hexagonal Fe6In7AlO21 in P6_3/m by r²SCAN+U -> calculated E_g 2.19 eV